SiTe in Cmc21 by r²SCAN+rVV10, under hydrostatic pressure => bulk modulus from hydrostatic compression 23 GPa